DFT results

r2SCAN+rVV10 predicts that monoclinic C₁₂H₆Li₂O₄ (#14) has an electron density-of-states effective mass of 5.8 m₀, a 300 K effective density of conduction-band states N_C of 3.5e+20 cm^-3, a ΔE to next CB of 0.00 eV, a hole mass of 3.5 m₀, a hole DOS mass m_dh of 8.0 m₀ and an effective density of states for holes at T = 300 K of 5.7e+20 cm^-3.